[r²SCAN] HfZr5C4 (C2/m), interstitial Mg: binding energy of a single interstitial Mg atom = -4.27 eV, insertion voltage for a single Mg atom = -2.13 V, relaxation volume Ω_rel of an interstitial magnesium atom = 19.1 Å3, net spin moment change of the simulation cell after inserting one magnesium atom = 0.00 μB